Ti6RhNi5 (space group C2/m), (100) surface, 12.7 Å film | r²SCAN | density of states within about 0.2 eV of the Fermi level: 1.035 states/eV per atom